DFT results

| compound | symmetry | theory | real dielectric function ε_1(633 nm) | imaginary part of the dielectric constant at a wavelength of 633 nm |
|---|---|---|---|---|
| orthorhombic Sc-Ru-Al compound Sc6Ru5Al | Immm, no. 71 | r²SCAN | 1.5 | 14 |
| rhombohedral BiNi2Te3 (bismuth nickel telluride) | R-3m, no. 166 | r2SCAN+rVV10 | -5.5 | 17 |
| tetragonal SrPd2As2 (strontium palladium arsenide) | I4/mmm, no. 139 | r²SCAN | -2.9 | 7.8 |
| tetragonal Ca-Y-Ag compound CaY4Ag5 | P4/mmm, no. 123 | r²SCAN | -4.4 | 5.4 |
| tetragonal Ba2Pd4GeAs3 | P-4m2, no. 115 | r²SCAN | -6.5 | 9.0 |
| trigonal Ca-Sc-Cu-Ga compound CaScCu2Ga2 | P-3m1, no. 164 | r²SCAN | 1.7 | 16 |
| tetragonal Fe6Co2N (iron cobalt nitride) | I4/mmm, no. 139 | r²SCAN | 0.44 | 23 |
| trigonal LiAcPd2Ge2 (lithium actinium palladium germanide) | P-3m1, no. 164 | r²SCAN | -3.1 | 14 |
| tetragonal Ca2RhZn3Ge4 (calcium rhodium zinc germanide) | P-4m2, no. 115 | r²SCAN | -1.9 | 11 |
| hexagonal Sc-Au-Ga compound ScAu2Ga | P63/mmc, no. 194 | r²SCAN | 1.5 | 13 |
| orthorhombic Ba2AuS (barium gold sulfide) | Pmmn, no. 59 | r2SCAN+rVV10 | 2.0 | 0.67 |
| tetragonal LaNiPdSbAs | P4/nmm, no. 129 | r²SCAN | 1.3 | 16 |
| rhombohedral ordered Ag3In0.5Ga0.5 | R-3, no. 148 | r²SCAN | -19 | 14 |
| rhombohedral Mg-Zr-Rh compound Mg2Zr2Rh3 | R-3m, no. 166 | r²SCAN | 0.61 | 19 |
| AgAl7 | R-3m | r²SCAN | -49 | 29 |
| orthorhombic Hf-Ti-Ir-In compound Hf2TiIr2In3 | Amm2, no. 38 | r²SCAN | 1.5 | 29 |
| tetragonal Pd5ZnAs (palladium zinc arsenide) | P4/mmm, no. 123 | r²SCAN | -5.0 | 24 |
| rhombohedral Ca-Au compound Ca3Au2 | R-3, no. 148 | r²SCAN | -11 | 9.7 |
| tetragonal Y-Ir-Au-Ga compound Y2Ir3AuGa4 | P-4m2, no. 115 | r²SCAN | -3.6 | 16 |
| orthorhombic Ta-Fe-Ru compound Ta3FeRu2 | Cmmm, no. 65 | r²SCAN | 6.0 | 22 |
| orthorhombic Zr-Al-Sn compound Zr2AlSn3 | Amm2, no. 38 | r²SCAN | 9.6 | 24 |
| hexagonal Zr-Ir-Ga compound ZrIrGa | P-62m, no. 189 | r²SCAN | 17 | 16 |
| tetragonal MgPt6Sb (magnesium platinum antimonide) | P4/mmm, no. 123 | r²SCAN | 6.6 | 35 |
| Sr2IrN2 | I4/mmm | r²SCAN | 7.5 | 3.1 |